Simulation summary

crystal; space group; case; method; remark; result
Gd4O4Se3; Amm2; -; r2SCAN; -; total magnetic moment per atom 0.00 Bohr magnetons per atom
Zr6MnAg; I4/mmm; -; r2SCAN; -; "EFG tensor eigenvalue Vzz for Mn 1.52 ×10²¹ V/m²; (Vxx − Vyy)/Vzz at the Mn site 0.03; magnitude of the Mn quadrupole coupling constant 12.2 MHz; highest ν_NQR(Mn) 3.65 MHz; EFG tensor eigenvalue Vzz for Ag -3.91 ×10²¹ V/m²; (Vxx − Vyy)/Vzz at the Ag site 0.01"
InTiTe2; P-3m1; -; r2SCAN+rVV10; metallic, and in good metals electrons carry most of the heat; "Pugh ratio (K/G) 2.08; compressional wave velocity 3.23 km/s; shear sound velocity 1.75 km/s; vm 1.95 km/s; Debye temperature θD 192 K; glass limit of κ_lat 0.41 W m-1 K-1"
In6GaSn; P-1; -; r2SCAN; -; Fermi-level density of states g(EF) in the presence of SOC 0.42 per eV per atom
CdSiN2; I-42d; at 300 K; r2SCAN; -; "κ_lat 25 W m-1 K-1; phonon thermal conductivity of the isotopically pure crystal 26 W m-1 K-1; lattice thermal conductivity at a grain size of 100 nm 8.6 W m-1 K-1; lattice heat diffusivity 11 mm²/s; volumetric heat capacity at constant volume 2.33 MJ/(m³ K); anharmonic phonon linewidth as a percentage of phonon frequency (weighted by heat capacity) 0.85"
C24H28N4O4; P-1; -; r2SCAN+rVV10; -; electron effective mass in a direction tilted 2 degrees from the c axis 7.0 m_e
BaSnOTe; Pnma; -; r2SCAN+rVV10; -; "elastic stiffness C11 37.3 GPa; elastic stiffness C12 26.8 GPa; elastic stiffness C13 33.6 GPa; elastic stiffness C22 68.7 GPa; elastic stiffness C23 25.7 GPa; elastic stiffness C33 60.1 GPa"
Zr5Pb3Se; P63/mcm; -; r2SCAN; -; "average on-site force constant of Zr 130 N/m; average on-site force constant of Pb 139 N/m; average on-site force constant of Se 144 N/m"
W2Ta3Ni; Cm; -; PBEsol; -; calculated electronic band gap 0.00 eV
amorphous Ta2O5; -; Br on O's site, mean over sites; HSE06; "this method missed its lab check; a learned potential made the glass; only 2 of 6 sites gave a value"; "vertical (Franck–Condon) -1 → 0 transition level above the VBM 3.32 eV; vertical CTL (-1 → 0) depth from the CBM 1.63 eV"
PrInO3 perovskite; -; -; r2SCAN; -; "Pr RMS displacement per axis at 298 K 0.074 Å; In RMS displacement per axis at 298 K 0.063 Å; O RMS displacement per axis at 298 K 0.088 Å"
C11H13CuN5O4; P-1; -; r2SCAN+rVV10; -; "E_hull 170 meV per atom; cohesive energy (E_coh) 4.87 eV atom⁻¹; crystallographic density Dx 1.84 g/cm3"